DFT results

Formula, Space group, Method, Result
CdSnO₂, "P4/nmm, no. 129", MACE-MPA-0+D3(BJ) (machine-learned potential), cell volume V 127.8 Å³; number of atoms in the cell 8; volume per atom 15.98 Å³
IrPtSi₂, "P2₁/m, no. 11", MACE-MPA-0 (machine-learned potential), cell volume V (Z = 2) 119.0 Å³; volume per atom 14.87 Å³
CrN, I4/m, DFT (PBEsol), volume of the unit cell (16 atoms) 172.1 Å³
CuIn2, R-3m, HSE06 hybrid DFT, "unit cell volume (hexagonal axes, 9 atoms) 192.1 Å³"
ZrTa2Tc2Ru, Cmmm, r2SCAN meta-GGA, cell volume V 196.6 Å³; number of atoms in the cell 12
AlB2N3, P63mc, r2SCAN meta-GGA, unit cell volume (12 atoms) 88.92 Å³; volume per atom 7.410 Å³
CoNiSi, "F4̄3m, no. 216", MACE-MPA-0 (machine-learned potential), unit cell volume 156.8 Å³; number of atoms in the cell 12; volume per atom 13.07 Å³
Sc₄AsP₃S₈Se₈, "C2, no. 5", r2SCAN meta-GGA, unit cell volume 1221 Å³; number of atoms in the cell 48; volume per atom 25.45 Å³